First-principles data

Q: What does r2SCAN+rVV10 with HSE06 band edges give for P incorporated on the N sublattice (P_N) in C6H11N3 in C2/c (Wyckoff position 8f (0.1, 0.07, 0.09), chemical potentials set by the host's decomposition products) (remark: further charges may be stable)?
A: The formation energy in the 0 charge state with the Fermi level at the valence band maximum is 1.24 eV.

Task: estimate the r2SCAN+rVV10 with HSE06 band edges result for the S self-interstitial (S_i) in RhSF in P3m1 (at the chemical potential limit most favorable to the defect) (remark: further charges may be stable).
Answer: formation energy in the 0 charge state with the Fermi level at the valence band maximum 2.55 eV

Task: estimate the r2SCAN+rVV10 with HSE06 band edges result for an interstitial H atom (H_i) in CdGaSbS in R3m (at the chemical potential limit most favorable to the defect).
Answer: formation energy in the +1 charge state with the Fermi level at the valence band maximum 1.44 eV and formation energy in the -1 charge state with the Fermi level at the valence band maximum 2.59 eV

Task: estimate the r2SCAN with HSE06 band edges result for a Fe monovacancy (V_Fe) in pyrite-type FeSe2 (at the chemical potential limit most favorable to the defect) (remark: further charges may be stable).
Answer: formation energy in the -2 charge state with the Fermi level at the valence band maximum 3.85 eV

Task: estimate the r2SCAN with HSE06 band edges result for La on Ca's site in CaGe(BO3)2 in R-3 (in the growth that favours it most).
Answer: formation energy in the +1 charge state with the Fermi level at the valence band maximum -2.88 eV and formation energy in the -1 charge state with the Fermi level at the valence band maximum 7.59 eV

Task: estimate the r2SCAN+rVV10 with HSE06 band edges result for the Te self-interstitial (Te_i) in Mg3HgTe4 in P-43m (at the chemical potential limit most favorable to the defect).
Answer: formation energy in the +4 charge state with the Fermi level at the valence band maximum 1.31 eV, formation energy in the +3 charge state with the Fermi level at the valence band maximum 1.08 eV, formation energy in the +2 charge state with the Fermi level at the valence band maximum 0.93 eV, formation energy in the +1 charge state with the Fermi level at the valence band maximum 1.05 eV, formation energy in the 0 charge state with the Fermi level at the valence band maximum 1.69 eV and formation energy in the -1 charge state with the Fermi level at the valence band maximum 4.26 eV

Q: What does r2SCAN with HSE06 band edges give for Co on Zr's site in CuInZrSe3 in Cmcm (in the growth that favours it most) (remark: further charges may be stable)?
A: The formation energy in the -2 charge state with the Fermi level at the valence band maximum is 1.95 eV and the formation energy in the -3 charge state with the Fermi level at the valence band maximum is 2.41 eV.

Task: estimate the r2SCAN with HSE06 band edges result for Si on the Mg site (Si_Mg) in olivine-type Mg2SiS4 in Pnma (Wyckoff site 4a, (x, y, z) = (0, 0, 0), atomic chemical potentials minimizing the defect formation energy).
Answer: formation energy in the +2 charge state with the Fermi level at the valence band maximum -1.75 eV, formation energy in the +1 charge state with the Fermi level at the valence band maximum -0.11 eV, formation energy in the 0 charge state with the Fermi level at the valence band maximum 1.84 eV, formation energy in the -1 charge state with the Fermi level at the valence band maximum 6.12 eV and formation energy in the -2 charge state with the Fermi level at the valence band maximum 10.21 eV